First-principles data

According to MACE-MPA-0 (machine-learned potential), zirconium nickel silicide (ZrNi2Si3) in I4/mmm has a volume of the unit cell (24 atoms) of 346.0 Å³.

At the EAM (force field) level, intermetallic NiCu5 in P-3m1 shows a volume of the unit cell of 70.01 Å³ and a number of formula units Z of 1.

At the PBEsol level, AlGa4NP4 in Cm shows a volume of the unit cell (Z = 2) of 360.9 Å³ and a volume per atom of 18.04 Å³.

At the TM level, ordered Zn0.5Hg0.5S0.25Te0.75 in P3m1 shows a volume of the unit cell (8 atoms) of 231.7 Å³.